Simulation summary

Within r2SCAN, ZnPt14Nb [P4/mmm, tetragonal] is found to have a volume-normalised absorption cross-section of a small spherical particle in water over 400–700 nm of 10 μm²/μm³ and a volume-normalised absorption cross-section of a small spherical particle in water over 700–1350 nm of 2.7 μm²/μm³.